* orthorhombic BaZnTe2O7 in Ama2, #40, Zn-site vacancy, under the most favorable growth conditions for the defect: r2SCAN with HSE06 band edges formation energy with Fermi level in mid gap 3.08 eV
* rhombohedral boron subphosphide in R-3m, #166, As dopant on a P site, under the most favorable growth conditions for the defect: r2SCAN with HSE06 band edges formation energy with Fermi level in mid gap 0.10 eV
* La2CuGaSe5 in Cmc21, Si on Ga's site, in the growth that favours it most: r2SCAN+rVV10 with HSE06 band edges formation energy with Fermi level in mid gap 0.93 eV
* orthorhombic Cd2BeO3 in Cmc2_1, #36, In dopant on a Cd site, under the most favorable growth conditions for the defect: r2SCAN with HSE06 band edges (remark: further charges may be stable) formation energy with Fermi level in mid gap -1.12 eV